Task: estimate the r²SCAN+rVV10 result for Ba2TmInSe5 (Cmc21).
Answer: per-axis rms displacement of Ba atoms from equilibrium at 298 K 0.107 Å, per-axis rms displacement of Tm atoms from equilibrium at 298 K 0.097 Å, per-axis rms displacement of In atoms from equilibrium at 298 K 0.114 Å and per-axis rms displacement of Se atoms from equilibrium at 298 K 0.105 Å

Q: What does r2SCAN meta-GGA give for monoclinic Cl2Eu2O7Ta2 (C2/m, no. 12)?
A: The m_e* is 21.00 m_0.

Q: What does mBEEF give for tetragonal ordered Sr0.25Ba0.75S (P4/mmm, no. 123)?
A: The ΔH_f is -2.41 eV/atom.

Q: What does r2SCAN meta-GGA give for orthorhombic Sc2SnZn2 (Cmmm, no. 65)?
A: The ΔH_f is -0.51 eV/atom.

Task: estimate the r2SCAN meta-GGA result for orthorhombic S7Y2Zr2 (Imm2, no. 44).
Answer: calculated band gap E_g 0.16 eV

Q: What does r2SCAN meta-GGA give for orthorhombic MnSi2Zr (Pbam, no. 55)?
A: The ⟨V_Bader⟩(Zr) is 13.6 Å³, the ⟨V_Bader⟩(Mn) is 11.9 Å³ and the ⟨V_Bader⟩(Si) is 17.0 Å³.

Q: What does r2SCAN meta-GGA give for tetragonal MgNi2Zr2 (P4/mbm, no. 127)?
A: The volume-normalised absorption cross-section of a small spherical particle in water over 400–700 nm is 14 μm²/μm³ and the volume-normalised absorption cross-section of a small spherical particle in water over 700–1350 nm is 5.3 μm²/μm³.

Q: What does r2SCAN meta-GGA give for monoclinic Y(CH3ON)2(HCO2)3 (C2, no. 5)?
A: The bulk modulus B is 38 GPa.

Task: estimate the r²SCAN + spin-orbit coupling result for monoclinic S8Sn2Zr3 (C2/m, no. 12) (remark: The undoped crystal's own electrons and holes change the coefficient by 10 μV/K or more up to 10¹⁸ per cm³ at 600 K and up to 10¹⁹ at 900 K, and the second set's often at heavier doping and lower temperature too. Those values hang on the gap, and on giving electrons and holes the same relaxation time. r2SCAN usually makes a gap too narrow. HSE06 gives these bands a gap of 1.03 eV).
Answer: intrinsic Seebeck coefficient at 600 K 78 μV/K and intrinsic Seebeck coefficient at 900 K 90 μV/K

Q: What does AM05 give for rhombohedral AlBN2 (R3m, no. 160)?
A: The mean atomic volume is 8.2 Å³/atom.

Q: What does r2SCAN meta-GGA give for the (11-20) face of rhombohedral LiHF2 (lithium hydrogen difluoride) (R-3m, no. 166) (LiHF2-terminated, with LiHF2 beneath)?
A: The Li surface-atom displacement along the outward normal, referenced to the slab center is -0.22 Å, the H surface-atom displacement along the outward normal, referenced to the slab center is 0.01 Å and the F surface-atom displacement along the outward normal, referenced to the slab center is -0.01 Å.

Q: What does HSE06 hybrid DFT give for a H interstitial defect in orthorhombic Br6SrTh (Pmma, no. 51)?
A: The transition level ε(+/-) measured from the VBM is 2.28 eV and the transition level ε(+/-) measured down from the CBM is 1.53 eV.

Task: estimate the r²SCAN+U result for trigonal Cl6CsNaPu (P-31c, no. 163).
Answer: centre of gravity of the occupied Cl 3p states with respect to the top of the valence band -1.23 eV

Q: What does r²SCAN+rVV10 give for monoclinic Bi2Cs5Hg (C2/c, no. 15)?
A: The electron occupation of the 6p subshell per bismuth atom is 4.6 and the centre of gravity of the occupied Bi 6p states with respect to the top of the valence band is -1.32 eV.

Task: estimate the r²SCAN+rVV10 result for monoclinic Bi3Sb2Sc6Te (C2/m, no. 12).
Answer: mean ε2 over 800–2500 nm (interband only, no Drude term) 10

Task: estimate the r2SCAN meta-GGA result for monoclinic NpO6TlV (C2, no. 5).
Answer: E above hull 15 meV/atom, cohesive energy per atom 5.61 eV/atom, ρ_calc 5.94 g/cc and formation energy with SOC -2.472 eV/atom